Calculated properties

According to hybrid DFT (HSE06), Sr on Hf's site next to Ta on Hf's site in HfO2 [Pca21] (remark: Sr_Hf–Ta_Hf(-7) may not be converged; some electrons of Sr_Hf–Ta_Hf(-7) may be the host's own; some electrons of Ta_Hf(-5) may be the host's own; Ta_Hf(-5) may not be converged) has a pair binding energy (n-type limit, EF = Ec, positive = bound) of -1.17 eV.